{"compound": "Ba2ZnAlF9", "space_group": "Pnma, no. 62", "method": "DFT (r2SCAN)", "unit cell volume (Z = 4) [Å³]": 722.8}
{"compound": "Cu2InGaO4", "space_group": "P-6m2", "method": "DFT (r2SCAN)", "unit cell volume (16 atoms) [Å³]": 196.3}
{"compound": "titanium", "space_group": "Im-3m, no. 229", "method": "r2SCAN+rVV10", "unit cell volume (2 atoms) [Å³]": 35.43}
{"compound": "lithium bismuthate", "space_group": "R-3, no. 148", "method": "DFT (r2SCAN)", "unit cell volume (hexagonal axes, 30 atoms) [Å³]": 372.9}
{"compound": "CsHg", "space_group": "Pm-3m", "method": "r2SCAN+rVV10+SOC", "unit cell volume [Å³]": 85.07, "number of atoms in the cell": 2, "volume per atom [Å³]": 42.53}
{"compound": "magnesium telluride", "space_group": "F-43m, no. 216", "method": "PET-OMat-S (machine-learned potential)", "unit cell volume [Å³]": 276.3, "number of formula units Z": 4}
{"compound": "BaSr3In4As4", "space_group": "I4mm, no. 107", "method": "HISS", "unit cell volume [Å³]": 768.1, "number of formula units Z": 2}
{"compound": "MgZnO2", "space_group": "P-6m2, no. 187", "method": "DFT (PBEsol)", "unit cell volume [Å³]": 44.77, "number of formula units Z": 1}
{"compound": "Rb3SrNp2O9", "space_group": "P3m1, no. 156", "method": "r2SCAN+U", "unit cell volume [Å³]": 253.8, "number of atoms in the cell": 15}
{"compound": "Rh4Cu", "space_group": "R-3m, no. 166", "method": "DFT (r2SCAN)", "unit cell volume (hexagonal axes) [Å³]": 200.6, "number of formula units Z": 3}
{"compound": "CuHg3Se4", "space_group": "I-42m, no. 121", "method": "DFT (PBEsol)", "unit cell volume [Å³]": 417.3, "number of formula units Z": 2, "volume per atom [Å³]": 26.08}
{"compound": "TiAgAl2", "space_group": "P4/mmm", "method": "DFT (r2SCAN)", "unit cell volume [Å³]": 63.80, "number of atoms in the cell": 4}
{"compound": "Hf2GeSiO8", "space_group": "Cmm2", "method": "DFT (PBEsol)", "unit cell volume [Å³]": 251.8, "number of atoms in the cell": 24, "volume per atom [Å³]": 10.49}
{"compound": "Sr2Rh3Ga9", "space_group": "C2/c, no. 15", "method": "DFT (r2SCAN)", "unit cell volume [Å³]": 985.6, "number of atoms in the cell": 56, "volume per atom [Å³]": 17.60}
{"compound": "fluorite-type scandium dihydride", "method": "DFT (PBE)", "unit cell volume [Å³]": 108.5, "number of atoms in the cell": 12, "volume per atom [Å³]": 9.039}
{"compound": "SbSBr", "space_group": "C2/m", "method": "DFT-LDA", "unit cell volume (12 atoms) [Å³]": 302.9}
{"compound": "strontium diphosphate", "space_group": "C2/m, no. 12", "method": "DFT (r2SCAN)", "unit cell volume [Å³]": 324.3, "number of atoms in the cell": 22}
{"compound": "Au6AsPO8", "space_group": "P23, no. 195", "method": "DFT (PBEsol)", "unit cell volume (Z = 1) [Å³]": 224.0}
{"compound": "Be2CON2", "space_group": "Fmm2", "method": "r2SCAN+rVV10", "unit cell volume (48 atoms) [Å³]": 399.4, "volume per atom [Å³]": 8.320}
{"compound": "Mg14TiZn", "space_group": "P-6m2, no. 187", "method": "DFT (r2SCAN)", "unit cell volume (Z = 1) [Å³]": 344.0, "volume per atom [Å³]": 21.50}
{"compound": "Pd2Cu2Ag3", "space_group": "Cm, no. 8", "method": "DFT (r2SCAN)", "unit cell volume (14 atoms) [Å³]": 210.2, "volume per atom [Å³]": 15.01}
{"compound": "TiNi6Si", "space_group": "Fm-3m, no. 225", "method": "DFT (r2SCAN)", "unit cell volume [Å³]": 347.8, "number of atoms in the cell": 32, "volume per atom [Å³]": 10.87}
{"compound": "Zr2Fe3Ga", "space_group": "P63/mmc", "method": "SevenNet-l3i5 (machine-learned potential)", "unit cell volume [Å³]": 179.9, "number of formula units Z": 2}
{"compound": "B2 AuTi", "space_group": "Pm-3m", "method": "EAM (force field)", "unit cell volume (Z = 1) [Å³]": 36.14}